First-principles data

compound, space group, case, functional, result
InF, P4/nmm, spin-restricted, r2SCAN+U+rVV10, density ρ 6.03 g/cc; D(E_F) 0.076 per eV per atom
Ti2Ni3S2, R-3m, in the Ni3Sn2S2 lattice, PBE, electronic DOS in a window of about ±0.2 eV centered on the Fermi energy 1.205 states/eV per atom; spin polarization near E_F 37.72 %; largest atomic spin magnetic moment 0.764 μB
Tl2SiF6, Fm-3m, -, PBEsol, wavenumber of the lowest-lying optical phonon at the Brillouin zone centre (negative if imaginary) 43.77 cm-1
Al2Y3, P4/mbm, "wavelength: 633, thickness: 10", "PBEsol, for the best-conducting or the mean polarisation", energy of the lowest-lying plasmon mode for the most conducting or the mean polarization 12.95 eV